Simulation summary

r2SCAN + SOC gives hole carriers in CN2O2Sm2 in P-3m1 a Seebeck coefficient α for a doping density of 1e+18/cm³ at 300 K of 719 μV/K, a Seebeck coefficient α for a doping density of 1e+19/cm³ at 300 K of 521 μV/K, a Seebeck coefficient α for a doping density of 1e+20/cm³ at 300 K of 325 μV/K and a Seebeck coefficient α for a doping density of 1e+21/cm³ at 300 K of 146 μV/K.